DFT results

compound & symmetry & method & constant-volume heat capacity at 50 K [J/(mol K)] & constant-volume heat capacity at 100 K [J/(mol K)] & constant-volume heat capacity at 200 K [J/(mol K)] & constant-volume heat capacity at 298 K [J/(mol K)] & constant-volume heat capacity at 600 K [J/(mol K)] & constant-volume heat capacity at 1000 K [J/(mol K)] & experiment \\
\hline
Pa2N3Cl & C2/m & r2SCAN+rVV10 & 26.4 & 60.6 & 100.8 & 121.2 & 141.0 & 146.4 & - \\
PbSe$_3$ & P2$_1$/m & r2SCAN+rVV10 & 56.0 & 80.0 & 92.8 & 96.4 & 98.8 & 99.6 & - \\
terbium orthoferrite (TbFeO3) & Pnma & r2SCAN+U & 15.0 & 40.0 & 79.5 & 99.0 & 117.0 & 122.0 & - \\
FPrS & P4/nmm & r2SCAN & 13.8 & 38.4 & 61.2 & 68.1 & 73.2 & 74.1 & - \\
MgSr & Pm$\bar{3}$m & r2SCAN & 24.4 & 40.0 & 47.0 & 48.6 & 49.6 & 49.8 & - \\
S$_4$Y$_2$Zn & Pnma & r2SCAN & 42.0 & 96.6 & 145.6 & 160.3 & 170.8 & 172.9 & - \\
ClDyO$_4$W & C2/m & r2SCAN & 37.1 & 79.1 & 119.0 & 137.9 & 161.0 & 169.4 & - \\
InNi$_2$O$_6$Sb & R3 & r2SCAN+U & 21 & 70 & 148 & 190 & 231 & 243 & - \\
GdS$_2$Tl & R$\bar{3}$m & r2SCAN+rVV10 & 40.8 & 69.2 & 89.6 & 94.8 & 98.4 & 99.2 & - \\
Ca$_2$GaO$_6$Ru & P2$_1$/c & r2SCAN & 20 & 74 & 156 & 195 & 233 & 243 & - \\
BeSnSb2 & I-42d & r2SCAN+rVV10 & 34.0 & 59.2 & 80.4 & 89.2 & 96.8 & 98.8 & - \\
LaNiO$_3$ & R$\bar{3}$c & r2SCAN+U & 16.5 & 45.0 & 85.5 & 103.0 & 118.5 & 122.5 & - \\
ReO2 & Pbcn & r2SCAN & 4.5 & 17.1 & 38.7 & 52.2 & 67.5 & 72.0 & ReO2 (phase not stated): heat capacity 13.527 cal/(mol K) (298 K) \\
Ba3MgRu2O9 & P63/mmc & r2SCAN & 60 & 142 & 248 & 300 & 351 & 366 & - \\
Ca$_6$N$_5$V & P6$_3$/mcm & r2SCAN & 37 & 118 & 210 & 248 & 283 & 293 & - \\
Ni3Se4O10Cl2 & C2/m & r2SCAN+U & 78 & 188 & 312 & 372 & 441 & 462 & - \\